{"formula": "Na2LiAu3C6", "sg": "R32, No. 155", "xc": "DSH", "calculated smallest direct gap [eV]": 3.960, "median optical excitation energy [eV]": 7.324}
{"formula": "La2Au6Ga3", "sg": "R-3c, No. 167", "xc": "DFT (r2SCAN)", "Vzz at the La nucleus [×10²¹ V/m²]": 7.21, "asymmetry parameter of the electric field gradient at La": 0.00, "magnitude of e²qQ/h at the La site [MHz]": 35.9, "highest zero-field quadrupole resonance frequency of the La nuclei [MHz]": 7.69, "Vzz at the Ga nucleus [×10²¹ V/m²]": -3.40, "asymmetry parameter of the electric field gradient at Ga": 0.35}
{"formula": "Mg5Zn3In3", "sg": "P1, No. 1", "xc": "DFT (r2SCAN)", "D(EF) [per eV per atom]": 0.34}
{"formula": "CrPSe3S", "sg": "C2/m", "xc": "r²SCAN+rVV10", "Se rms displacement from equilibrium along a, ⟨u_a²⟩^(1/2), at 298 K [angstrom]": 0.103, "rms displacement of Se along the b axis at 298 K [angstrom]": 0.111, "rms vibrational amplitude of selenium in the c direction at 298 K [angstrom]": 0.116, "S rms displacement from equilibrium along a, ⟨u_a²⟩^(1/2), at 298 K [angstrom]": 0.081, "rms displacement of S along the b axis at 298 K [angstrom]": 0.097, "rms vibrational amplitude of sulfur in the c direction at 298 K [angstrom]": 0.116}
{"formula": "Ni5O4(AsO4)2", "sg": "C2, No. 5", "xc": "r²SCAN+U", "C46 [GPa]": 4.4}
{"formula": "Sc6Al2CN", "sg": "I4/mmm", "case": "Co substituting for Al, 1 in 6", "xc": "hybrid DFT (HSE06)", "density of electronic states g(E) within roughly 0.4 eV on either side of the Fermi level [states/eV per atom]": 0.262, "electron spin polarization in an energy window around EF [%]": -2.74, "net spin magnetic moment per cell [μB]": 1.966, "highest spin magnetic moment among all atomic sites [μB]": 2.159}
{"formula": "Sr4N2HBr", "sg": "R-3m, No. 166", "case": "at a temperature of 300 K", "xc": "DFT (r2SCAN)", "κL,a [W/(m·K)]": 5.3, "b-axis lattice thermal conductivity [W/(m·K)]": 5.3, "κ_lat (c axis) [W/(m·K)]": 1.6}
{"formula": "SrCrO4", "sg": "I41/amd", "xc": "DFT (r2SCAN)", "C11 [GPa]": 126, "C12 [GPa]": 16.2, "C13 [GPa]": 38.8, "C33 [GPa]": 180, "C44 [GPa]": 26.1, "C66 [GPa]": 1.9}
{"formula": "K2CaZn2Te4", "sg": "C2/m, No. 12", "xc": "DFT-PBEsol", "conduction-band effective mass [mₑ]": 0.35}
{"formula": "Hg2Ni2O7", "sg": "Fd-3m, No. 227", "xc": "DFT (r2SCAN)", "bulk modulus [GPa]": 189}
{"formula": "ScCuSi", "sg": "Pnma, No. 62", "case": "hole-type charge carriers", "xc": "r²SCAN + SOC", "remark": "The undoped crystal's own electrons and holes change the coefficient by 10 μV/K or more up to 10²¹ per cm³ at 300 K, up to 10²¹ at 600 K and up to 10²¹ at 900 K, and the second set's often at heavier doping and lower temperature too. Those values hang on the overlap, and on giving electrons and holes the same relaxation time. r2SCAN can close a real gap. HSE06 gives these bands no gap", "maximum S²σ/τ at 300 K [×10¹⁰ W/(m K² s)]": 1.3, "maximum S²σ/τ at 600 K [×10¹⁰ W/(m K² s)]": 2.8, "maximum S²σ/τ at 900 K [×10¹⁰ W/(m K² s)]": 3.1}
{"formula": "2H-molybdenum disulfide", "sg": "P63/mmc, No. 194", "xc": "r²SCAN+rVV10", "E_form [eV atom⁻¹]": -0.99, "experimental value": "formation enthalpy -275.4 kJ/mol, or -0.9514 eV/atom (298 K)"}
{"formula": "Fe2Rh3", "sg": "C2/m, No. 12", "xc": "DFT (r2SCAN)", "E_form [eV atom⁻¹]": -0.07}
{"formula": "BaSc2Ge3O10", "sg": "P21/m, No. 11", "xc": "DFT (r2SCAN)", "energy above hull (E_hull) [meV atom⁻¹]": 0.0, "E_coh [eV atom⁻¹]": 5.83, "calculated density [g/cm^3]": 4.73}
{"formula": "C12H24Br2FeN24O6", "sg": "P-1", "xc": "r²SCAN+rVV10", "C24 [GPa]": 4.4, "C25 [GPa]": -1.5, "C26 [GPa]": 14.1, "C34 [GPa]": -1.2, "C35 [GPa]": -22.7, "C36 [GPa]": -3.8}
{"formula": "ordered Cd0.625Hg0.375S", "sg": "P3m1, No. 156", "case": "-1% (0001) biaxial strain", "xc": "DFT (r2SCAN)", "remark": "without LO-TO splitting", "highest phonon wavenumber at q = 0 (without LO–TO splitting) [cm⁻¹]": 297}
{"formula": "tetragonal silver tantalate", "case": "(100) facet, 11.0 Å thick film", "xc": "DFT (LDA)", "calculated electronic band gap [eV]": 2.14}
{"formula": "MgCd2ZnTe4", "sg": "I-4, No. 82", "xc": "r²SCAN and r²SCAN+rVV10", "remark": "signs depend on the cell's orientation", "lattice-mediated part of the Pockels coefficient r63 [pm/V]": 0.69, "lattice-mediated part of the Pockels coefficient r41 [pm/V]": 0.42, "lattice-mediated part of the Pockels coefficient r51 [pm/V]": 0.03, "lattice-mediated part of the Pockels coefficient r13 [pm/V]": 0.00}
{"formula": "BaSrPI", "sg": "R3m", "xc": "r²SCAN+rVV10", "E(VB) − E(VB−1) [eV]": 0.00}
{"formula": "Mn2FeSi", "sg": "I4/mmm, No. 139", "xc": "DFT (LDA)", "E_form [eV atom⁻¹]": -0.36}
{"formula": "Ta6RhPt", "sg": "Pm-3", "xc": "DFT (r2SCAN)", "imaginary part of the dielectric constant due to interband transitions at 3 eV": 16, "imaginary part of the dielectric constant due to interband transitions at 5 eV": 10}
{"formula": "ScAl", "sg": "Pbam", "xc": "DFT (r2SCAN)", "E_form [eV atom⁻¹]": -0.48}
{"formula": "Hf3V8Cr", "sg": "P3m1, No. 156", "xc": "DFT (r2SCAN)", "maximum atomic magnetic moment μ_max [μB]": 2.09, "spontaneous magnetization [T]": 0.26, "modulus of the electron spin polarization P(EF) [%]": 20}
{"formula": "BaAl3", "sg": "P63/mmc, No. 194", "xc": "DFT (r2SCAN)", "calculated electronic band gap [eV]": 0.00}
{"formula": "orthorhombic perovskite NdScO3 (100)/cubic Si (100), lattice match 2", "xc": "r²SCAN+rVV10 with HSE06 band edges", "remark": "4f levels left out", "band offset VBM(NdScO3) − VBM(Si) [eV]": -3.49, "band offset CBM(NdScO3) − CBM(Si) [eV]": 1.51}
{"formula": "CsDySiS4", "sg": "P212121, No. 19", "xc": "r²SCAN+rVV10", "calculated density [g/cm^3]": 4.08, "energy above the convex hull of competing phases [meV atom⁻¹]": -45, "experimental value": "CsDySiS4 (orthorhombic): density 4.012 g/cm³ (X-ray density)"}
{"formula": "Mg8In2Bi", "sg": "C2/m, No. 12", "xc": "DFT (r2SCAN)", "width of the photon-energy range with hyperbolic dispersion [eV]": 0.00, "absorptive part ε2 of the interband dielectric function averaged from 800 to 2500 nm": 65}
{"formula": "Y2CSe", "sg": "R-3m, No. 166", "case": "at a temperature of 300 K", "xc": "DFT (r2SCAN)", "κL,a [W/(m·K)]": 9.5, "b-axis lattice thermal conductivity [W/(m·K)]": 9.5, "κ_lat (c axis) [W/(m·K)]": 9.8}
{"formula": "MgSc2VO6", "sg": "P1, No. 1", "xc": "r²SCAN+U and HSE06", "remark": "signs depend on the cell's orientation", "piezoelectric charge coefficient d11 [pC/N]": 0.4, "piezoelectric charge coefficient d12 [pC/N]": -2.4, "piezoelectric charge coefficient d13 [pC/N]": -0.8, "piezoelectric charge coefficient d14 [pC/N]": 1.4, "piezoelectric charge coefficient d15 [pC/N]": 7.8, "piezoelectric charge coefficient d16 [pC/N]": 3.7}
{"formula": "Cu2AlGaTe4", "sg": "I-4, No. 82", "xc": "DFT (r2SCAN)", "remark": "doubtful", "static dielectric constant ε0": 11.8}
{"formula": "amorphous Hf54Al46 oxynitride with 50% N", "xc": "r²SCAN+rVV10", "remark": "a learned potential made the glass; this method failed its lab check; its conductivities tend to be low", "Allen-Feldman thermal conductivity at 300 K [W/(m·K)]": 0.791, "thermal diffusivity α at 300 K [mm²/s]": 0.330}
{"formula": "LaInTe2", "sg": "Amm2, No. 38", "xc": "r²SCAN and r²SCAN+rVV10", "high-frequency dielectric constant": 19.4, "RI": 4.40, "double refraction": 1.448, "normal-incidence reflectance below the band gap": 0.397, "αel [Å³ per formula unit]": 25.5, "maximum polar-mode LO frequency ωLO [cm⁻¹]": 168}